We ran r2SCAN meta-GGA on Cs2ZnSn (space group Cmcm, no. 63) and found that its energy above hull is 0.0 meV/atom, its cohesive energy is 1.78 eV/atom, its density is 4.23 g/cm³ and its formation energy with spin-orbit coupling is -0.259 eV/atom.
When Ba2NpO5 (space group C2/c, no. 15) is calculated with r2SCAN meta-GGA, the energy above hull is 0.0 meV/atom, the cohesive energy is 6.08 eV/atom, the density is 6.82 g/cm³ and the formation energy with spin-orbit coupling is -3.288 eV/atom.
In experiments on BeCl2 (Ibam), the density is 1.899 g/cm³ (α' (metastable, orthorhombic body-centred, SiS2 type)). In experiments on BeCl2 (phase not stated), the cohesive energy is 1058.1 kJ/mol (298 K, standard enthalpy of atomisation). When alpha-beryllium chloride (space group Ibam, no. 72) is calculated with r2SCAN+rVV10, the energy above hull is 16 meV/atom, the cohesive energy is 3.86 eV/atom and the density is 2.04 g/cm³.
We ran r2SCAN meta-GGA on LaYTeO6 (space group P-31c, no. 163) and found that its energy above hull is 81 meV/atom, its cohesive energy is 5.72 eV/atom, its density is 5.58 g/cm³ and its formation energy with spin-orbit coupling is -2.676 eV/atom.
We ran r2SCAN+U on MgCo2(PO4)2 (space group C2/c, no. 15) and found that its energy above hull is 50 meV/atom and its density is 3.77 g/cm³.
We ran r2SCAN+rVV10 on Rb2NaTlAs2 (space group Ibam) and found that its energy above hull is 0.0 meV/atom, its cohesive energy is 2.39 eV/atom, its density is 4.84 g/cm³ and its formation energy with spin-orbit coupling is -0.511 eV/atom.
When C10H11AuIN3 (space group P-1, no. 2) is calculated with r2SCAN+rVV10, the energy above hull is 226 meV/atom, the cohesive energy is 4.72 eV/atom, the density is 2.90 g/cm³ and the formation energy with spin-orbit coupling is -0.011 eV/atom.
When LiCmSiO4 (space group P2_1/c, no. 14) is calculated with r2SCAN meta-GGA, the energy above hull is 3 meV/atom, the cohesive energy is 6.19 eV/atom, the density is 6.47 g/cm³, the net moment is 0.00 μB per formula unit and the formation energy with spin-orbit coupling is -3.123 eV/atom.
When NiV(PO4)2 (space group P2_1/m, no. 11) is calculated with r2SCAN+U, the energy above hull is 45 meV/atom and the density is 3.73 g/cm³.
When Na3Ni(AsO4)(CO3) (space group P2_1/m, no. 11) is calculated with r2SCAN+U, the energy above hull is 0.0 meV/atom and the density is 3.49 g/cm³.
When KNaTeO3·3H2O (space group P31c, no. 159) is calculated with r2SCAN meta-GGA, the energy above hull is 0.0 meV/atom, the cohesive energy is 3.65 eV/atom, the density is 2.97 g/cm³ and the formation energy with spin-orbit coupling is -1.295 eV/atom.
We ran r2SCAN+U on NaInNpBr6 (space group P-31c, no. 163) and found that its energy above hull is 109 meV/atom and its density is 4.29 g/cm³.
We ran r2SCAN+rVV10 on K3Y2UTe6 (space group C2/m, no. 12) and found that its energy above hull is 2 meV/atom, its cohesive energy is 4.23 eV/atom, its density is 5.04 g/cm³ and its formation energy with spin-orbit coupling is -1.507 eV/atom.
When Ba3SrBe2O6 (space group P-3m1, no. 164) is calculated with r2SCAN meta-GGA, the energy above hull is 92 meV/atom, the cohesive energy is 5.53 eV/atom and the density is 4.90 g/cm³.
When YBO3 (yttrium borate) (space group Cmcm, no. 63) is calculated with r2SCAN meta-GGA, the energy above hull is 0.0 meV/atom, the cohesive energy is 7.14 eV/atom and the density is 4.50 g/cm³.
We ran r2SCAN meta-GGA on Dy2Zn(SO4)2(TeO3)2 (space group P-1, no. 2) (remark: 4f levels left out) and found that its energy above hull is 0.0 meV/atom, its density is 5.45 g/cm³ and its formation energy with spin-orbit coupling is -2.082 eV/atom.
When FeGe2O4 (space group Imma, no. 74) is calculated with r2SCAN+U, the energy above hull is 397 meV/atom and the density is 5.31 g/cm³.
We ran r2SCAN+rVV10 on HgAuI3 (space group P-1, no. 2) and found that its energy above hull is 47 meV/atom, its cohesive energy is 1.95 eV/atom, its density is 7.03 g/cm³ and its formation energy with spin-orbit coupling is -0.145 eV/atom.
We ran r2SCAN meta-GGA on Rb2TlInO4 (space group P2/m) and found that its energy above hull is 5 meV/atom, its cohesive energy is 3.59 eV/atom, its density is 7.12 g/cm³ and its formation energy with spin-orbit coupling is -1.411 eV/atom.
When Ba2Pb2YCu3O8 (space group P222_1, no. 17) is calculated with r2SCAN meta-GGA, the energy above hull is 1 meV/atom, the cohesive energy is 4.93 eV/atom, the density is 7.46 g/cm³ and the formation energy with spin-orbit coupling is -1.884 eV/atom.
As measured, Sb2O5 (C2/c) has a density of 6.7 g/cm³ and a formation enthalpy of -971.9 kJ/mol (298 K). As measured, Sb2O5 (cubic) has a cohesive energy of 4.0952 eV per atom (0 K). We ran r2SCAN meta-GGA on Sb2O5 (space group Cmcm) and found that its energy above hull is 88 meV/atom, its cohesive energy is 4.08 eV/atom, its density is 5.59 g/cm³ and its formation energy with spin-orbit coupling is -1.315 eV/atom.
We ran r2SCAN+U on CoIrF6 (space group R-3, no. 148) and found that its energy above hull is 0.0 meV/atom, its density is 6.09 g/cm³ and its formation energy with spin-orbit coupling is -1.969 eV/atom.
We ran r2SCAN meta-GGA on Cs(H2SeO3)(HSeO3) (space group P1, no. 1) and found that its energy above hull is 0.0 meV/atom, its cohesive energy is 3.58 eV/atom and its density is 3.76 g/cm³.
We ran r2SCAN+rVV10 on Rb2CoS2 (space group Ibam, no. 72) and found that its energy above hull is 0.0 meV/atom, its cohesive energy is 3.60 eV/atom and its density is 3.54 g/cm³.
When Ra2AmF8 (space group C2/m) is calculated with r2SCAN meta-GGA, the energy above hull is 0.0 meV/atom, the cohesive energy is 5.00 eV/atom, the density is 7.72 g/cm³ and the formation energy with spin-orbit coupling is -3.918 eV/atom.
When CuMgScSe3 (space group P21/m) is calculated with r2SCAN meta-GGA, the energy above hull is 79 meV/atom, the cohesive energy is 4.15 eV/atom and the density is 5.01 g/cm³.
We ran r2SCAN meta-GGA on Na5AgO4 (space group C2/m, no. 12) and found that its energy above hull is 0.0 meV/atom, its cohesive energy is 3.15 eV/atom and its density is 3.26 g/cm³.
When Zn2Mn9O13 (space group P-1) is calculated with r2SCAN+U, the energy above hull is 35 meV/atom and the density is 4.98 g/cm³.
When CoFeRhSe4 (space group P4_122, no. 91) is calculated with r2SCAN meta-GGA, the energy above hull is 41 meV/atom, the cohesive energy is 3.96 eV/atom and the density is 6.62 g/cm³.
When Fr3Ni2O4 (space group P2_1/m, no. 11) is calculated with r2SCAN+U, the energy above hull is 13 meV/atom, the density is 7.50 g/cm³ and the formation energy with spin-orbit coupling is -1.198 eV/atom.
When NaCuPd2F8 (space group C2/m, no. 12) is calculated with r2SCAN+U, the energy above hull is 58 meV/atom and the density is 4.82 g/cm³.
When KSi2N3 (space group Cmc2_1, no. 36) is calculated with r2SCAN meta-GGA, the energy above hull is 21 meV/atom, the cohesive energy is 5.21 eV/atom and the density is 3.40 g/cm³.